Computed values

- SrCuTeF [P4/nmm], F on Te's site, in the growth that favours it most: r²SCAN with HSE06 band edges defect formation energy at mid-gap 1.96 eV
- LaAgOTe [P4/nmm], Sr on Ag's site, in the growth that favours it most: r²SCAN with HSE06 band edges (remark: further charges may be stable) defect formation energy at mid-gap 2.70 eV
- HgInAsSe [R3m, No. 160], Nd_Hg, in the growth that favours it most: r²SCAN+rVV10 with HSE06 band edges defect formation energy at mid-gap 1.19 eV
- BaHf(PO4)2 [C2/m], O vacancy, site 4i at 0.31 0 0.9, in the growth that favours it most: r²SCAN with HSE06 band edges (remark: further charges may be stable) defect formation energy at mid-gap 1.00 eV
- CdZnTe2 [Cm, No. 8], Cd_Zn, site 2a at 0.75 0 0.42, in the growth that favours it most: r²SCAN+rVV10 with HSE06 band edges defect formation energy at mid-gap -0.04 eV
- LaGaOS2 [Pbcm, No. 57], N_O, in the growth that favours it most: r²SCAN with HSE06 band edges (remark: further charges may be stable) defect formation energy at mid-gap 0.88 eV
- MgSnSb2 [I-42d, No. 122], V_Sn, in the growth that favours it most: r²SCAN+rVV10 with HSE06 band edges (remark: further charges may be stable) defect formation energy at mid-gap 1.55 eV
- Mg2CdZnS4 [I-42m], N on S's site, in the growth that favours it most: r²SCAN with HSE06 band edges defect formation energy at mid-gap 2.49 eV
- Ba3Ca2Si2N6 [C2/c, No. 15], Al_Si, in the growth that favours it most: r²SCAN with HSE06 band edges defect formation energy at mid-gap 0.33 eV
- RbLiHfS3 [Cmcm, No. 63], V_Rb, in the growth that favours it most: r²SCAN with HSE06 band edges (remark: further charges may be stable) defect formation energy at mid-gap 0.55 eV
- YCuSe2 [C2/m], Y vacancy, in the growth that favours it most: r²SCAN with HSE06 band edges defect formation energy at mid-gap 0.98 eV
- Pb5Zr2Ti3O15 [Pmm2, No. 25], V_O, site 2h at 0.5 0.1 0.89, in the growth that favours it most: r²SCAN with HSE06 band edges (remark: further charges may be stable) defect formation energy at mid-gap 0.41 eV